Zn(NH2)Cl (space group Pna21, #33)
functional: r2SCAN
unit cell volume: 265.4 Å³
number of formula units Z: 4
volume per atom: 13.27 Å³